## Sc2CrGa3 (space group P63/mmc)
DFT (r2SCAN) results
average interband ε₂ between 800 and 2500 nm: 35

## Al4 Ca1 Zn3 (space group P4/mmm, tetragonal)
DFT (r2SCAN) results
average interband ε₂ between 800 and 2500 nm: 29

## Nd2 Tl1 (space group P6₃/mmc, hexagonal)
DFT (r2SCAN) results
average interband ε₂ between 800 and 2500 nm: 29

## Al4 Ge2 Ir1 Y2 (space group I4/mmm, tetragonal)
DFT (r2SCAN) results
average interband ε₂ between 800 and 2500 nm: 20